Calculated properties

When c-Zr3N4 (at a temperature of 600 K) is calculated with r²SCAN, the 90% quantile of the κ_L-weighted phonon frequency distribution is 366 cm⁻¹.
We ran r2SCAN+U on TmCoO3 (space group Pnma, no. 62) (at a temperature of 300 K) and found that its 50% quantile of the κ_L-weighted phonon frequency distribution is 70 cm⁻¹ and its 90% quantile of the κ_L-weighted phonon frequency distribution is 259 cm⁻¹.